DFT results

compound, symmetry, functional, remark, result
Y3RuSb6, P21, r2SCAN+rVV10, -, magnetic moment 0.00 μB/formula unit
monoclinic Cu2Se, P2_1/c, r2SCAN+rVV10, -, net magnetic moment 0.00 μB per formula unit
orthorhombic Ca3Ir2Ge3, Cmcm, r²SCAN, -, magnetic moment 0.00 μB/formula unit
cubic ZrFe4Pd, F-43m, GGA-PBEsol, -, total spin moment per formula unit 7.70 μB
trigonal Ti2CClF, P3m1, r2SCAN+rVV10, -, net moment 0.00 μB per formula unit
monoclinic MgTaIrPt, Cm, r²SCAN, -, magnetic moment 0.00 μB per formula unit
D03 Mg3Tb, -, PBEsol+SOC, other calculations of this phase find no net moment, total magnetic moment 5.73 μB/formula unit
tetragonal LaLuOs4P4, P4/mmm, r²SCAN, -, total magnetic moment 0.00 μB/formula unit